{"compound": "Sr3Sb2Te2S4", "space_group": "R-3m", "method": "r2SCAN+rVV10", "energy above hull [meV/atom]": 35, "cohesive energy [eV/atom]": 4.03, "density [g/cm³]": 4.69, "formation energy with spin-orbit coupling [eV/atom]": -1.413}
{"compound": "alpha-lithium vanadyl phosphate", "method": "r2SCAN+U", "computed band gap [eV]": 1.62}